DFT results

AuBaGaIn2 [No. 107]
functional: DFT-r2SCAN
elastic tensor component C11: 93.6 GPa
elastic tensor component C12: 23.8 GPa
elastic tensor component C13: 45.7 GPa
elastic tensor component C33: 92.8 GPa
elastic tensor component C44: 36.1 GPa
elastic tensor component C66: 27.8 GPa

CsAsF4 (cesium tetrafluoroarsenate(III)) [No. 4]
functional: DFT-r2SCAN
elastic tensor component C46: -0.7 GPa